DFT results

crystal, space group, system, functional, remark, volume [Å³/atom]
AgK2S8O26, P-1, -, r2SCAN, -, 14.9
Mn3HgSeTe3, P3m1, -, r2SCAN, not the ground state, 31.4
SnCdPb2Te4, R3m, at 2 GPa, HSE06, -, 30.9
Cu3PdLa2Sb4, P-4m2, -, r2SCAN, -, 22.2